{"compound": "Ba3Bi2Te2S4", "space_group": "R-3m", "method": "r²SCAN+rVV10", "root-mean-square displacement of Ba along one axis at 0 K [Å]": 0.039, "root-mean-square displacement of Bi along one axis at 0 K [Å]": 0.040, "root-mean-square displacement of Te along one axis at 0 K [Å]": 0.041, "root-mean-square displacement of S along one axis at 0 K [Å]": 0.058}
{"compound": "Fr2LiBiBr6", "space_group": "Fm-3m", "method": "r²SCAN+rVV10", "root-mean-square displacement of Fr along one axis at 0 K [Å]": 0.047, "root-mean-square displacement of Li along one axis at 0 K [Å]": 0.115, "root-mean-square displacement of Bi along one axis at 0 K [Å]": 0.036, "root-mean-square displacement of Br along one axis at 0 K [Å]": 0.058}
{"compound": "Ca3(BO3)2", "space_group": "R-3c", "method": "r²SCAN", "root-mean-square displacement of Ca along one axis at 0 K [Å]": 0.048, "root-mean-square displacement of B along one axis at 0 K [Å]": 0.054, "root-mean-square displacement of O along one axis at 0 K [Å]": 0.060}
{"compound": "Ba(ClO3)2·H2O", "space_group": "C2/c", "method": "r²SCAN", "root-mean-square displacement of Ba along one axis at 0 K [Å]": 0.041, "root-mean-square displacement of H along one axis at 0 K [Å]": 0.158, "root-mean-square displacement of Cl along one axis at 0 K [Å]": 0.051, "root-mean-square displacement of O along one axis at 0 K [Å]": 0.076}
{"compound": "calcium tin oxide (Ca2Sn3O8)", "space_group": "P63mc", "method": "r²SCAN", "root-mean-square displacement of Ca along one axis at 0 K [Å]": 0.047, "root-mean-square displacement of Sn along one axis at 0 K [Å]": 0.032, "root-mean-square displacement of O along one axis at 0 K [Å]": 0.055}
{"compound": "yttrium zirconium oxide (Y4Zr3O12)", "space_group": "P-1", "method": "r²SCAN", "root-mean-square displacement of Y along one axis at 0 K [Å]": 0.034, "root-mean-square displacement of Zr along one axis at 0 K [Å]": 0.033, "root-mean-square displacement of O along one axis at 0 K [Å]": 0.055}
{"compound": "TcC3O3Cl", "space_group": "I-43m", "method": "r²SCAN+rVV10", "root-mean-square displacement of Tc along one axis at 0 K [Å]": 0.042, "root-mean-square displacement of C along one axis at 0 K [Å]": 0.066, "root-mean-square displacement of O along one axis at 0 K [Å]": 0.084, "root-mean-square displacement of Cl along one axis at 0 K [Å]": 0.055}
{"compound": "lanthanum aluminum oxide (La4Al2O9)", "space_group": "P21/c", "method": "r²SCAN", "root-mean-square displacement of La along one axis at 0 K [Å]": 0.033, "root-mean-square displacement of Al along one axis at 0 K [Å]": 0.043, "root-mean-square displacement of O along one axis at 0 K [Å]": 0.060}